Calculated properties

formula & symmetry & theory & result \\
\hline
Pm-3m Pd3Sn(100) on Pbca PdS2(001) & - & r2SCAN+rVV10 & minimum distance across the interface d$_{min}$ 2.28 Å; dipole potential step across the interface 0.249 eV \\
Ag2CdSiS2Se2 & Fmm2 & LDA & lowest q = 0 optical phonon frequency ν$_{opt}$ (minus sign if imaginary) 20.96 cm⁻¹ \\